Ca3InN3 in P21/c
functional: r²SCAN
unit cell volume: 464.5 Å³
number of formula units Z: 4

Tl2Na2TiTe4 in C222
functional: PET-MAD-S 1.6 (machine-learned potential)
unit cell volume (18 atoms): 756.1 Å³